First-principles data

1. francisite-type BiCu3O2(SeO3)2I: r2SCAN+rVV10 hole mass within layers 1.1 m_e, hole density of states mass 3.9 m_e, effective density of valence states at 300 K 2e+20 per cm³, distance to the next valence band of its spin 0.00 eV, distance to the valence top of the other spin 0.10 eV
2. CoTa2F12 (space group P-1): r2SCAN+U+rVV10 hole mass within layers 15 m_e, hole density of states mass 11 m_e, effective density of valence states at 300 K 8.6e+20 per cm³, distance to the next valence band of its spin 0.00 eV, distance to the valence top of the other spin 1.06 eV
3. monoclinic YNpBr6 (space group C2): r2SCAN+rVV10 hole mass within layers 22 m_e, hole density of states mass 7.4 m_e, effective density of valence states at 300 K 5e+20 per cm³, distance to the next valence band of its spin 0.08 eV, distance to the valence top of the other spin 1.96 eV
4. monoclinic ZnMn5Cl12 (space group C2/m): r2SCAN+U+rVV10 hole mass within layers 1.9 m_e, hole density of states mass 3.7 m_e, effective density of valence states at 300 K 1.8e+20 per cm³, distance to the next valence band of its spin 0.00 eV, distance to the valence top of the other spin 0.15 eV
5. triclinic C10H18Cu3N4O16P4 (space group P-1): r2SCAN+rVV10 hole mass within layers 7.1 m_e, hole density of states mass 5.5 m_e, effective density of valence states at 300 K 3.2e+20 per cm³, distance to the next valence band of its spin 0.01 eV, distance to the valence top of the other spin 0.09 eV